Calculated properties

r2SCAN+rVV10 gives SrBi2Se4 (R-3m) a vibrational entropy S_vib at T = 50 K of 53.2 J/(mol K), a vibrational entropy S_vib at T = 100 K of 133.7 J/(mol K), a vibrational entropy S_vib at T = 200 K of 241.5 J/(mol K), a vibrational entropy S_vib at T = 298 K of 308.7 J/(mol K), a vibrational entropy S_vib at T = 600 K of 429.1 J/(mol K) and a vibrational entropy S_vib at T = 1000 K of 517.3 J/(mol K).

DFT (r2SCAN) gives non-crystalline W0.55Mo0.4N0.05 (remark: a learned potential made the glass; some cells are partly ordered) a DOS at E_F of 0.69 per eV per atom and a bare Sommerfeld coefficient of 1.9 ×10⁻⁴ k_B/K per atom.

DFT (r2SCAN) predicts that BeCd3Te4 (Cm) has an α_V/3 (300 K) of 6.774 ppm/°C, a Gruneisen gamma at room temperature of 0.703, an isobaric heat capacity at room temperature of 190.96 J/(mol K) and a standard entropy at 298.15 K of 343.92 J/(mol K).

DFT (r2SCAN) gives MgTa2Ni9 (P4/mmm) an energy above hull (E_hull) of 6 meV/atom, a cohesion energy of 5.22 eV atom⁻¹, a density of states at the Fermi energy of 0.12 per eV per atom, a bare Sommerfeld coefficient of 3.5 mJ/(mol K²), a ρ_calc of 10.64 g/cm^3 and a formation enthalpy with spin-orbit coupling of -0.269 eV atom⁻¹.

DFT (r2SCAN) predicts that Ag3Sn with Fe substituted for 9 of the 18 Ag atoms and Al for 2 of the 6 Sn atoms (remark: it fails the test of stability) has a relative formation volume of -4.55 %, an enthalpy of formation of 0.0988 eV/atom and an energy relative to the lowest-energy decomposition products of 0.1529 eV/atom.

DFT (r2SCAN) predicts that tetragonal TiW7 (No. 123) has a heat capacity C_v at 50 K of 42.4 J/(mol K), a heat capacity C_v at 100 K of 120.0 J/(mol K), a heat capacity C_v at 200 K of 172.8 J/(mol K), a heat capacity C_v at 298 K of 186.4 J/(mol K), a heat capacity C_v at 600 K of 196.0 J/(mol K) and a heat capacity C_v at 1000 K of 198.4 J/(mol K).

DFT (r2SCAN) predicts that orthorhombic yttrium platinum antimonide (YPtSb) (No. 62) has an energy above hull (E_hull) of 158 meV/atom, a cohesion energy of 5.31 eV atom⁻¹, a density of states at the Fermi energy of 0.24 per eV per atom, a bare Sommerfeld coefficient of 1.74 mJ/(mol K²), a ρ_calc of 10.24 g/cm^3 and a formation enthalpy with spin-orbit coupling of -1.178 eV atom⁻¹.

PBEsol+DMFT gives Fe4PtAl5 (P4/mmm) an electronic specific-heat coefficient γ of 40.58 mJ/(mol K²).

DFT (r2SCAN) gives TiRhSn (Cm) a heat capacity C_v at 50 K of 18.0 J/(mol K), a heat capacity C_v at 100 K of 45.0 J/(mol K), a heat capacity C_v at 200 K of 64.8 J/(mol K), a heat capacity C_v at 298 K of 69.9 J/(mol K), a heat capacity C_v at 600 K of 73.5 J/(mol K) and a heat capacity C_v at 1000 K of 74.4 J/(mol K).

r2SCAN+rVV10 predicts that orthorhombic Pa2Br8F (No. 71) has an energy above hull (E_hull) of 101 meV/atom, a cohesion energy of 4.21 eV atom⁻¹, a density of states at the Fermi energy of 1.01 per eV per atom, a bare Sommerfeld coefficient of 26.3 mJ/(mol K²), a ρ_calc of 4.48 g/cm^3 and a formation enthalpy with spin-orbit coupling of -1.809 eV atom⁻¹.

Experiment gives TiC (Fm-3m) a Sommerfeld coefficient of 0.51 mJ/(mol K²) (B1 (NaCl type)). PBEsol+DMFT gives rocksalt titanium carbide (TiC) an electronic specific-heat coefficient γ of 0.670 mJ/(mol K²).

PBEsol+DMFT gives the (110) surface of tetragonal ScZrRuCo (No. 99) (6.7-Å-thick slab) an electronic specific-heat coefficient γ of 12.368 mJ/(mol K²).

r2SCAN+rVV10 predicts that monoclinic AgNp2I8 (No. 12) has a cohesion energy of 3.30 eV atom⁻¹, a density of states at the Fermi energy of 0.33 per eV per atom, a bare Sommerfeld coefficient of 8.6 mJ/(mol K²), a ρ_calc of 6.46 g/cm^3 and a formation enthalpy with spin-orbit coupling of -1.010 eV atom⁻¹.

PBEsol+DMFT gives trigonal Ir2Ni (No. 164) an electronic specific-heat coefficient γ of 10.641 mJ/(mol K²).

DFT (r2SCAN) predicts that half-Heusler niobium iron antimonide (NbFeSb) has a heat capacity C_v at 50 K of 12.9 J/(mol K), a heat capacity C_v at 100 K of 39.0 J/(mol K), a heat capacity C_v at 200 K of 61.8 J/(mol K), a heat capacity C_v at 298 K of 68.4 J/(mol K), a heat capacity C_v at 600 K of 73.2 J/(mol K) and a heat capacity C_v at 1000 K of 74.1 J/(mol K).

r2SCAN+U, quasi-harmonic to first order, at constant pressure, with the electrons' part, if any predicts that tetragonal K3CuO2 (No. 92) has a r2SCAN+U isobaric heat capacity at room temperature of 140.4 J/(mol K).

PBEsol+DMFT predicts that monoclinic TiTa5 (No. 11) has an electronic specific-heat coefficient γ of 24.342 mJ/(mol K²).

In experiments on CdO (Fm-3m), the heat capacity is 43.43 J/(mol K) (B1, 298 K). DFT (r2SCAN) predicts that rocksalt cadmium oxide (CdO) has a heat capacity C_v at 50 K of 10.6 J/(mol K), a heat capacity C_v at 100 K of 24.6 J/(mol K), a heat capacity C_v at 200 K of 39.0 J/(mol K), a heat capacity C_v at 298 K of 44.2 J/(mol K), a heat capacity C_v at 600 K of 48.4 J/(mol K) and a heat capacity C_v at 1000 K of 49.4 J/(mol K).

DFT (r2SCAN) gives orthorhombic Ni3Cu (No. 47) an energy above hull (E_hull) of 44 meV/atom, a cohesion energy of 4.42 eV atom⁻¹, a density of states at the Fermi energy of 1.08 per eV per atom, a bare Sommerfeld coefficient of 10.16 mJ/(mol K²) and a ρ_calc of 9.28 g/cm^3.

DFT (r2SCAN) gives tetragonal CrMn2AlC (No. 123) an energy above hull (E_hull) of 13 meV/atom, a cohesion energy of 4.38 eV atom⁻¹, a density of states at the Fermi energy of 0.41 per eV per atom, a bare Sommerfeld coefficient of 4.85 mJ/(mol K²) and a ρ_calc of 5.53 g/cm^3.

PBEsol+DMFT gives tetragonal Ir4Pd5 (No. 139) an electronic specific-heat coefficient γ of 22.896 mJ/(mol K²).

DFT (r2SCAN) predicts that Ca5Mg6 (C2/m) has an energy above hull (E_hull) of 66 meV/atom, a cohesion energy of 1.92 eV atom⁻¹, a density of states at the Fermi energy of 0.64 per eV per atom, a bare Sommerfeld coefficient of 16.6 mJ/(mol K²) and a ρ_calc of 1.71 g/cm^3.

DFT (r2SCAN) gives filled skutterudite Co4GaSb12 an energy above hull (E_hull) of 77 meV/atom, a cohesion energy of 3.15 eV atom⁻¹, a density of states at the Fermi energy of 0.37 per eV per atom, a bare Sommerfeld coefficient of 14.8 mJ/(mol K²), a ρ_calc of 7.78 g/cm^3 and a formation enthalpy with spin-orbit coupling of -0.071 eV atom⁻¹.

r2SCAN, harmonic gives BaMgO2 (P3121) a ratio of the frequencies just above and just below the lowest phonon gap in r2SCAN (1 for a gapless spectrum) of 1.28, a vibrational zero-point energy at the r²SCAN level of 54.9 meV/atom and a lattice vibrational entropy (r2SCAN, T = 298 K) of 97.6 J/(mol K).

DFT (r2SCAN) gives Mn3CoRh2As3 (Amm2) an energy above hull (E_hull) of 15 meV/atom, a cohesion energy of 4.21 eV atom⁻¹, a density of states at the Fermi energy of 0.57 per eV per atom, a bare Sommerfeld coefficient of 12.06 mJ/(mol K²) and a ρ_calc of 8.35 g/cm^3.

DFT (r2SCAN) gives monoclinic Sr2MnReO6 (No. 14) an energy above hull (E_hull) of 0.0 meV/atom, a cohesion energy of 5.64 eV atom⁻¹, a density of states at the Fermi energy of 0.20 per eV per atom, a bare Sommerfeld coefficient of 4.8 mJ/(mol K²), a ρ_calc of 6.78 g/cm^3 and a formation enthalpy with spin-orbit coupling of -2.499 eV atom⁻¹.

DFT (r2SCAN) predicts that tetragonal MoRh2Al (No. 123) has a lowest Γ-point phonon frequency excluding acoustic modes (imaginary reported as negative) of 143.7 cm^-1, an α_V/3 (300 K) of 7.852 ppm/°C, a Gruneisen gamma at room temperature of 2.158, an isobaric heat capacity at room temperature of 93.32 J/(mol K) and a standard entropy at 298.15 K of 111.36 J/(mol K).

DFT (r2SCAN) predicts that cubic HfIrSn (No. 216) has a lowest Γ-point phonon frequency excluding acoustic modes (imaginary reported as negative) of 138.1 cm^-1, an α_V/3 (300 K) of 6.936 ppm/°C, a Gruneisen gamma at room temperature of 1.704, an isobaric heat capacity at room temperature of 75.54 J/(mol K) and a standard entropy at 298.15 K of 121.20 J/(mol K).

DFT (r2SCAN) predicts that tetragonal La2MgIr4Sn3 (No. 115) has an energy above hull (E_hull) of 37 meV/atom, a cohesion energy of 5.44 eV atom⁻¹, a density of states at the Fermi energy of 0.58 per eV per atom, a bare Sommerfeld coefficient of 13.6 mJ/(mol K²), a ρ_calc of 11 g/cm^3 and a formation enthalpy with spin-orbit coupling of -0.642 eV atom⁻¹.

DFT (r2SCAN) gives Y5PtGa2 (Pbam) an energy above hull (E_hull) of 50 meV/atom, a cohesion energy of 4.73 eV atom⁻¹, a density of states at the Fermi energy of 0.64 per eV per atom, a bare Sommerfeld coefficient of 12.00 mJ/(mol K²), a ρ_calc of 6.30 g/cm^3 and a formation enthalpy with spin-orbit coupling of -0.731 eV atom⁻¹.

PBEsol+DMFT predicts that orthorhombic ZrCo2Ge (No. 71) has an electronic specific-heat coefficient γ of 27.732 mJ/(mol K²).

DFT (r2SCAN) predicts that orthorhombic YbPtGa (No. 62) has an energy above hull (E_hull) of 0.0 meV/atom, a cohesion energy of 4.62 eV atom⁻¹, a density of states at the Fermi energy of 0.95 per eV per atom, a bare Sommerfeld coefficient of 6.72 mJ/(mol K²), a ρ_calc of 12.61 g/cm^3 and a formation enthalpy with spin-orbit coupling of -1.119 eV atom⁻¹.